When non-crystalline HZO (Zr:Hf = 63:37) is calculated with r2SCAN+rVV10 (remark: a learned potential made the glass), the k_min(300 K) in the Cahill-Pohl model is 1.0 W/m·K, the Cahill minimum lattice thermal conductivity κ_min at high temperature is 1.1 W/m·K, the longitudinal speed of sound is 5.37 km s⁻¹ and the transverse elastic wave velocity is 2.77 km s⁻¹. When I4/mmm TiAl3(001) on Fm-3m Cu(100), fit 2 is calculated with r2SCAN+rVV10, the ideal work of separation is 3.40 J/m2, the shortest distance across the interface is 2.36 Å and the contact potential is -0.184 eV. When BiHf₅ [Cmmm] is calculated with r2SCAN, the Hf 5d partial density of states at the Fermi level per eV per Hf atom is 1.17, the Bi 6s partial density of states at the Fermi level per eV per Bi atom is 0.043 and the Bi 6p partial density of states at the Fermi level per eV per Bi atom is 0.13. When Al₃Pt₄ScLa₂ [P-4m2] is calculated with r2SCAN, the worst-axis ρ_0λ is 42.4 ×10⁻¹⁶ Ω m².